DFT results

formula; space group; method; result
Cd1 Mg1 Te3 Zn1; Imm2; PET-MAD-S 1.6 (machine-learned potential); "unit cell volume 388.1 Å³; number of formula units Z 2"
Si3 Sr1 W5; Pmma; r²SCAN; unit cell volume (Z = 8) 1286 Å³
Ag1 Ba1 Se3 Y1; Cmcm; MACE-MPA-0 (machine-learned potential); "unit cell volume 662.6 Å³; number of atoms in the cell 24"
F1 Fe1 N1 O3; Pna2₁; r2SCAN+U+rVV10; "unit cell volume 310.6 Å³; number of atoms in the cell 24"
Fe4B; P-421c; r²SCAN; "unit cell volume (10 atoms) 107.4 Å³; volume per atom 10.74 Å³"
B1 W6; C2/m; r²SCAN; unit cell volume (140 atoms) 2017 Å³
Ge1 Nb1 Si1 Ti1; Pmmm; GGA-PBEsol; "unit cell volume 123.8 Å³; number of atoms in the cell 8"
Pt1 S4 Ta1; P2/m; PBE+D3(BJ); unit cell volume (6 atoms) 114.5 Å³
Co1 Si1; P6₃/mmc; MACE-MPA-0 (machine-learned potential); "unit cell volume 59.73 Å³; number of formula units Z 2"
VMnRh4Ga2; P4/mmm; r²SCAN; "unit cell volume (Z = 1) 109.4 Å³; volume per atom 13.67 Å³"
TiVWN3; P-6; r²SCAN; "unit cell volume 56.36 Å³; number of formula units Z 1; volume per atom 9.393 Å³"
Ag2 As1 Cu1 O4; I4̄; MACE-MPA-0 (machine-learned potential); unit cell volume (16 atoms) 234.7 Å³
K1 N1 O1; P2₁/m; r²SCAN; unit cell volume (12 atoms) 199.2 Å³
2H-GaAs; -; bond-order (force field); "unit cell volume 90.86 Å³; number of atoms in the cell 4; volume per atom 22.71 Å³"
In8 Lu2 Rh1; P4/mmm; r²SCAN; "unit cell volume 251.1 Å³; number of atoms in the cell 11; volume per atom 22.83 Å³"
Br2 Cl1 K5 O1; Immm; r2SCAN+rVV10; "unit cell volume 557.1 Å³; number of formula units Z 2"
Sc2 Sn2 Te5; P3̄m1; r2SCAN+rVV10; "unit cell volume 279.5 Å³; number of formula units Z 1; volume per atom 31.06 Å³"
C2 Cl4 N3 P1; Cmcm; LDA; unit cell volume (Z = 4) 709.5 Å³
As2 In4 P1 Sb1; Pm; PBE+D3; "unit cell volume 235.5 Å³; number of atoms in the cell 8"
Cu1 O6 Sc2 Te1; P1̄; r2SCAN+rVV10; "unit cell volume 961.6 Å³; number of formula units Z 8"
Au1 Si1 Y1; P6₃mc; HSEsol; "unit cell volume 118.4 Å³; number of atoms in the cell 6; volume per atom 19.74 Å³"
gamma-Ge₃N₄; -; GGA-PBE; "unit cell volume 574.6 Å³; number of formula units Z 8; volume per atom 10.26 Å³"
HfCo6Ge6; P6/mmm; SevenNet-0 (machine-learned potential); "unit cell volume 172.5 Å³; number of atoms in the cell 13"
Be3 Hg1 Te4; P4̄3m; GGA-PBEsol; "unit cell volume 199.1 Å³; number of formula units Z 1"
Ba2 Sb2 Zn1; Ibam; r²SCAN; unit cell volume (Z = 4) 723.6 Å³
Ho1 S1; Fm3̄m; r²SCAN; "unit cell volume 163.5 Å³; number of formula units Z 4"
Ga1 In1 P1 Sb1; P3m1; PET-OMat-S (machine-learned potential); "unit cell volume 112.7 Å³; number of formula units Z 1"
NaSbN2; I41/amd; r²SCAN; "unit cell volume (16 atoms) 193.8 Å³; volume per atom 12.11 Å³"
Cl6 Cs1 Fr1 Ti1; F4̄3m; GGA-PBEsol; "unit cell volume 1085 Å³; number of formula units Z 4"
B1 S1 Se1; P1̄; rVV10; "unit cell volume 135.7 Å³; number of formula units Z 2"
C₁₆H₈Br₂N₂; Cc; r2SCAN+rVV10; unit cell volume (112 atoms) 1328 Å³
As2 Nd1 Ni2; I4/mmm; r²SCAN; unit cell volume (10 atoms) 166.2 Å³